DFT results

Within MACE-MPA-0 (machine-learned potential), Ba2Zn4BiP3 in C222 (remark: doubtful: it relaxed to a cell whose proportions differ from the given one's by over 8%) is found to have a volume of the unit cell (20 atoms) of 452.1 Å³.